Simulation summary

Within r2SCAN+rVV10, cubic LiCl(100) on a tetragonal Ba2OTe(001) substrate is found to have a work of interfacial separation of 0.363 J m-2, a shortest interatomic distance across the interface of 2.87 Å and a dipole-induced potential shift at the interface of 0.710 eV.

orthorhombic MoP2(021) on a tetragonal La2Pd2O5(111) substrate was studied in r2SCAN+rVV10 (remark: this method failed a lab check: work of separation), where its work of interfacial separation equals 1.98 J m-2.

Pm-3m TbZn(110) on Cm AlGa3N4(010) [wurtzite (11-20)] was studied in r2SCAN+rVV10 (remark: this method failed a lab check: work of separation), where its work of interfacial separation equals 2.19 J m-2.

Within r2SCAN+rVV10, antiperovskite Ti3InN(100) on a bcc W(100) substrate is found to have a work of interfacial separation of 5.21 J m-2, a shortest interatomic distance across the interface of 2.10 Å and a ΔΦ (Ti3InN relative to W) of -0.707 eV.

Within r2SCAN+rVV10, hexagonal NbN(10-10) on a cubic In2O3(110) substrate (remark: this method failed a lab check: work of separation) is found to have a work of interfacial separation of 1.28 J m-2.

Within r2SCAN+rVV10, hexagonal MoS2(0001) on a mullite-type Bi2Al4O9(010) substrate is found to have a work of interfacial separation of 0.178 J m-2, a shortest interatomic distance across the interface of 3.46 Å and a dipole-induced potential shift at the interface of 0.0574 eV.

CsCl-type NdZn(110) on a trigonal Ge2Sb2Te5(0001) substrate was studied in r2SCAN+rVV10 (remark: this method failed a lab check: work of separation), where its work of interfacial separation equals 1.81 J m-2.

Within r2SCAN+rVV10, trigonal HfTe2(0001) on a bcc W(110) substrate, fit 3 is found to have a work of interfacial separation of 1.32 J m-2, a shortest interatomic distance across the interface of 2.73 Å and a ΔΦ (HfTe2 relative to W) of -0.0798 eV.

P63/mmc La(0001) on Pnnm InS(010) was studied in r2SCAN+rVV10 (remark: this method failed a lab check: work of separation), where its work of interfacial separation equals 2.71 J m-2.

trigonal Ta2C(01-11) on a hexagonal Hf5Si3(10-10) substrate was studied in r2SCAN+rVV10, where its work of interfacial separation equals 3.81 J m-2, its shortest interatomic distance across the interface equals 2.45 Å and its ΔΦ (Ta2C relative to Hf5Si3) equals 0.719 eV.

Within r2SCAN+rVV10, Fm-3m Pd(100) on Pnma GeSe(100) (remark: this method failed a lab check: work of separation) is found to have a work of interfacial separation of 2.16 J m-2.

Within r2SCAN+rVV10, Im-3m Li(110) on Pm-3m CoAl(110) is found to have a work of interfacial separation of 2.13 J m-2, a shortest interatomic distance across the interface of 2.41 Å and a ΔΦ (Li relative to CoAl) of -1.67 eV.